1. L21 Co2SnTi: PBEsol+DMFT electronic specific heat coefficient 24.392 mJ/(mol K²)